Simulation summary

hexagonal HfTa2 in P63/mmc, no. 194
functional: PBEsol+SOC
superconducting gap: 0.49 meV
gap spread: 53 %
London penetration depth: 88 nm
coherence length: 54 nm
Sommerfeld coefficient with phonon enhancement: 17 mJ/(K² mol of formula units)
states of both spins at Fermi level: 1.38 per eV per atom

RbGa3 in I-4m2
functional: DFT-r2SCAN
mean phonon frequency (Rb): 75 cm-1
mean phonon frequency (Ga): 139 cm-1

cubic Cs3SbO3(100) in P213, no. 198, outermost layer O, subsurface Cs, SbO and O, from the bulk band edges
functional: r²SCAN+rVV10
surface electron affinity: 0.88 eV

monoclinic RbBaAsSe4 in P21/m, no. 11
functional: r²SCAN+rVV10
electron mass (along b): 0.39 m_e
electron mass (at 17° from c): 1.0 m_e
electron mass (at 17° from the normal to the bc plane): 2.1 m_e

GeAsSe (001)/CsF (110) interface
functional: r²SCAN+rVV10
work of separation: 0.19 J/m²
shortest distance across: 3.17 Å
interface dipole: 0.33 eV

L21 Ru2CrSi
functional: DFT-r2SCAN
energy above hull: 0.0 meV/atom
cohesive energy: 5.71 eV/atom
density: 9.23 g/cm³

tetragonal Mo4Cr in I4/m, no. 87
functional: DFT-r2SCAN
elastic constant (C16): -33.2 GPa

rhombohedral RuCo3GeSi3 in R3, no. 146
functional: DFT-r2SCAN
density of states within about 0.2 eV of the Fermi level: 0.408 states/eV per atom
spin polarisation near the Fermi level: -55.60 %
largest spin moment on one atom: 0.450 μB

rhombohedral MgHfAs2 in R3m, no. 160
functional: PET-OMAD-S (machine-learned potential)
bulk modulus: 80 GPa

cubic potassium hexafluoromolybdate(III) (K3MoF6) in Fm-3m, no. 225
functional: DFT-HSE06
computed band gap: 3.50 eV

monoclinic BaMgFeF7 in P21/c, no. 14
functional: r²SCAN+U
hole mass (at 8° from [10−1]): 30 m_e

trigonal MoSn4C5 in P3m1, no. 156
functional: r²SCAN+rVV10
energy of formation: 0.74 eV/atom

orthorhombic AgBiSCl2 in Cmcm, no. 63, Ag antisite on the Bi site
functional: DFT-HSE06
remark: further charges may be stable
transition level above valence band (0/-1): 0.00 eV
transition level below conduction band (0/-1): 1.96 eV
transition level above valence band (-1/-2): 0.03 eV
transition level below conduction band (-1/-2): 1.93 eV

rhombohedral CaNiGaSi in R3m, no. 160
functional: DFT-r2SCAN
interband ε2 (3 eV): 8.2
interband ε2 (5 eV): 7.5

amorphous Si87Ge13 oxide
functional: r²SCAN+rVV10
remark: a learned potential made the glass; the cells have voids
harmonic heat capacity (100 K): 0.251 J/(g K)
harmonic heat capacity (150 K): 0.390 J/(g K)
harmonic heat capacity (200 K): 0.505 J/(g K)
harmonic heat capacity (250 K): 0.602 J/(g K)
harmonic heat capacity (300 K): 0.684 J/(g K)
harmonic heat capacity (400 K): 0.810 J/(g K)

CaScPd2 in P4/mmm
functional: DFT-r2SCAN
density: 6.27 g/cm³
energy above competing phases: -7 meV/atom
cohesive energy: 4.39 eV/atom
states at Fermi level: 0.53 per eV per atom

Mn2VAl in Fm-3m
functional: r²SCAN+SOC
spin magnetisation: 0.89 T
lab value: saturation moment per atom 0.455 μB (L2_1)

SrZnOS in Cmc21
functional: DFT-r2SCAN
gap slope with pressure: 57.4 meV/GPa
computed gap slope with log volume: -3.75 eV
computed least direct gap slope with log volume: -3.75 eV
hydrostatic bulk modulus: 65.4 GPa

tetragonal GaCrNbO6 in P42nm, no. 102
functional: r²SCAN+SOC
orbital moments (spins along c, Cr): -0.031 μB

1L InSe in contact with Pb (110)
functional: r²SCAN+rVV10
unrelaxed work of separation: 0.357 J/m²
spacing: 2.98 Å
work function of the contact: 3.76 eV
change of vacuum level on adding the sheet: 0.472 eV

tetragonal Ba2LaCr2TaO8 in P4/mmm, no. 123
functional: r²SCAN+U
electrons per atom (filled shells, Cr 3d): 4.4
band centre from the valence band top (filled shells, Cr 3d): -1.87 eV
electrons per atom (filled shells, Ta 5d): 2.3
band centre from the valence band top (filled shells, Ta 5d): -5.77 eV
electrons per atom (filled shells, O 2p): 5.0
band centre from the valence band top (filled shells, O 2p): -4.01 eV

rhombohedral ThHSI in R3m, no. 160
functional: r²SCAN+rVV10
energy above hull: 10 meV/atom
cohesive energy: 4.85 eV/atom
density: 6.50 g/cm³
formation energy with spin-orbit coupling: -1.543 eV/atom

monoclinic Al2MoO6 in P21/c, no. 14
functional: DFT-r2SCAN
volume: 10.2 Å³/atom

trigonal Sc3AgAu2 in P-3m1, no. 164
functional: DFT-r2SCAN
nearest neighbours (Sc–Au): 2.84 Å
nearest neighbours (Sc–Ag): 2.93 Å